Calculated properties

With the DFT code (rVV10), we obtain for zinc zeolitic imidazolate framework with chlorine in the 2-position and nitrogen in the 4,5-positions a K (uniform strain) of 9.91 GPa, a low-frequency dielectric constant of 2.21 and a ρ of 1.07 g/cc.